DFT results

| crystal | space group | theory | remark | result |
|---|---|---|---|---|
| rhombohedral B1 Be3 N1 | R$\bar{3}$m, #166 | PBEsol | - | cell volume V (hexagonal axes) 225.6 Å³; number of atoms in the cell 30 |
| tetragonal Pb1 Sn4 Te5 | I4/mmm, #139 | PBEsol | - | cell volume V 632.2 Å³; number of atoms in the cell 20 |
| PdNiAuIn2 | P3m1 | HSE06 | - | cell volume V (Z = 1) 90.19 Å³ |
| ZrRh2Cu | Fm-3m | r2SCAN+D3(BJ) | - | cell volume V 236.5 Å³; number of atoms in the cell 16 |
| tetragonal Cs2 F5 Mn1 | P4/mmm, #123 | HSE06 | - | cell volume V (Z = 1) 178.9 Å³; volume per atom 22.37 Å³ |
| cubic Au1 Cd1 Li1 Sn1 | F$\bar{4}$3m, #216 | PET-MAD-S 1.6 (machine-learned potential) | - | cell volume V (Z = 4) 304.2 Å³ |
| monoclinic C16 F48 Ru1 S7 | Cm, #8 | r2SCAN+rVV10 | - | cell volume V (144 atoms) 1901 Å³ |
| tetragonal Ru1 Sb4 Y3 | P4/nmm, #129 | r2SCAN+rVV10 | - | cell volume V (Z = 2) 439.0 Å³ |
| bcc Sb | - | SevenNet-0 (machine-learned potential) | - | cell volume V (2 atoms) 54.22 Å³; volume per atom 27.11 Å³ |
| CrRuO4 | P21/m | r2SCAN+U | - | cell volume V 132.4 Å³; number of atoms in the cell 12; volume per atom 11.03 Å³ |
| montroydite (HgO) | Pnma, #62 | r2SCAN+rVV10 | - | cell volume V (Z = 4) 128.8 Å³ |
| HgCdSe2 | P3m1 | PBE+D3(BJ) | - | cell volume V (4 atoms) 117.7 Å³; volume per atom 29.43 Å³ |
| Au3Ag3Al2 | P-62m | EAM (force field) | - | cell volume V 139.5 Å³; number of formula units Z 1 |
| cubic Cd1 K1 Rb1 Te1 | F$\bar{4}$3m, #216 | PBEsol | - | cell volume V (Z = 4) 585.3 Å³ |
| chalcopyrite ZnSiP$_{2}$ | I$\bar{4}$2d, #122 | PBEsol | - | cell volume V (Z = 4) 299.4 Å³; volume per atom 18.71 Å³ |
| wurtzite CdSe | P6$_{3}$mc, #186 | MACE-MPA-0+D3(BJ) (machine-learned potential) | - | cell volume V (Z = 2) 115.9 Å³; volume per atom 28.96 Å³ |
| Ag2Se | Fm-3m | r²SCAN | - | cell volume V 261.2 Å³; number of formula units Z 4 |
| monoclinic Nb4 Ta3 W4 | C2/m, #12 | r²SCAN | - | cell volume V 376.0 Å³; number of formula units Z 2; volume per atom 17.09 Å³ |
| orthorhombic Ag2 Ge1 Hg1 S2 Te2 | Fmm2, #42 | LDA | - | cell volume V (Z = 4) 833.3 Å³ |
| trigonal Br6 Hg1 Rb1 Sc1 | P312, #149 | LDA | doubtful: it relaxed to a cell whose proportions differ from the given one's by over 8% | cell volume V 278.3 Å³; number of atoms in the cell 9 |
| monoclinic Mn1 Na1 O4 Rb2 | P2$_{1}$/m, #11 | HSE06 | - | cell volume V (16 atoms) 282.9 Å³ |
| rhombohedral N2 S3 Y4 | R$\bar{3}$m, #166 | r²SCAN | - | cell volume V (hexagonal axes) 548.6 Å³; number of formula units Z 3; volume per atom 20.32 Å³ |
| trigonal As4 Cu2 Sr3 Zn2 | P$\bar{3}$m1, #164 | r²SCAN | - | cell volume V 246.5 Å³; number of formula units Z 1; volume per atom 22.40 Å³ |
| rhombohedral Ta2 W5 | R$\bar{3}$m, #166 | EAM (force field) | - | cell volume V (hexagonal axes, Z = 3) 343.8 Å³ |